Q: What does r2SCANh give for monoclinic RbK5Na4Lu14O26 (Pm, #6)?
A: The unit-cell volume (50 atoms) is 718.5 Å³.

Q: What does HSE06 give for orthorhombic Li2V(PO4)F2 (Pnma, #62)?
A: The cell volume V (Z = 4) is 418.8 Å³ and the volume per atom is 10.47 Å³.

Q: What does optB88-vdW give for monoclinic Cd4SSeTe2 (Pm, #6)?
A: The unit-cell volume is 257.7 Å³ and the number of formula units Z is 1.

Task: estimate the MEAM (force field) result for trigonal MnFeCo (P3m1, #156).
Answer: cell volume (3 atoms) 35.01 Å³

Task: estimate the PBEsol result for orthorhombic Ti5NbCo6 (Immm, #71).
Answer: unit-cell volume 304.6 Å³ and number of formula units Z 2

Task: estimate the r²SCAN result for monoclinic Mo2As3P (Cm, #8).
Answer: volume of the unit cell 195.8 Å³ and number of atoms in the cell 12

Task: estimate the rev-vdW-DF2 result for HfSn3S7Te (P3m1).
Answer: volume of the conventional unit cell 286.3 Å³ and number of formula units Z 1

Task: estimate the Stillinger-Weber (force field) result for rhombohedral Cd3HgS3Te (R3m, #160).
Answer: unit-cell volume (hexagonal axes, 24 atoms) 647.4 Å³

Task: estimate the LDA result for YAu (P63/mmc).
Answer: cell volume 97.00 Å³ and number of atoms in the cell 4

Q: What does PET-OMAD-S (machine-learned potential) give for CaYSbS (R3m)?
A: The volume of the unit cell (hexagonal axes) is 307.4 Å³ and the number of atoms in the cell is 12.

Task: estimate the HSE06 result for La2PdZn2 (C2/m).
Answer: unit cell volume (10 atoms) 232.6 Å³

Q: What does rev-vdW-DF2 give for trigonal Ca3Ag2Sn2Sb4 (P-3m1, #164)?
A: The cell volume is 320.5 Å³ and the number of atoms in the cell is 11.

Q: What does r²SCAN give for AlBP2 (Cm)?
A: The volume of the conventional unit cell (16 atoms) is 253.2 Å³ and the volume per atom is 15.83 Å³.

Task: estimate the r2SCAN+D3(BJ) result for rhombohedral ThOI2 (R3m, #160).
Answer: cell volume (hexagonal axes, 12 atoms) 347.4 Å³

Task: estimate the PBE result for orthorhombic FeCoF4 (Cmmm, #65).
Answer: unit cell volume (12 atoms) 146.9 Å³

Q: What does MACE-MPA-0+D3(BJ) (machine-learned potential) give for HgAlGaSe2Te2 (C2)?
A: The conventional cell volume is 405.3 Å³ and the number of atoms in the cell is 14.

Task: estimate the SevenNet-0 (machine-learned potential) result for cubic V2MoMn (F-43m, #216).
Answer: volume of the conventional unit cell 215.8 Å³ and number of formula units Z 4

Task: estimate the PBEsol result for monoclinic Ga4SnSe7 (Pc, #7).
Answer: volume of the conventional unit cell 628.3 Å³ and number of formula units Z 2

Q: What does vdW-DF give for rhombohedral InGa2AlP4 (R3m, #160)?
A: The cell volume (hexagonal axes, 24 atoms) is 563.0 Å³.

Task: estimate the r2SCAN+rVV10 result for RbZnH2 (P4/mbm).
Answer: volume of the unit cell (16 atoms) 350.1 Å³

Q: What does PET-OMat-S (machine-learned potential) give for orthorhombic RhCo2Ni (Pmm2, #25)?
A: The cell volume V is 47.21 Å³ and the number of formula units Z is 1.

Q: What does PBEsol give for Li2TiF6 (P-31m)?
A: The volume of the conventional unit cell is 91.61 Å³ and the number of formula units Z is 1.

Q: What does PBEsol give for hexagonal Fe6SiGe2 (P-62m, #189)?
A: The unit cell volume (Z = 1) is 105.7 Å³.

Task: estimate the r²SCAN result for orthorhombic Zr4W4Al3Ga (Amm2, #38).
Answer: unit cell volume 435.8 Å³ and number of formula units Z 2